Calculated properties

Within PBE+D3(BJ), H2 Li2 O1 S1 (Pm, no. 6) is found to have a unit cell volume (6 atoms) of 62.70 Å³.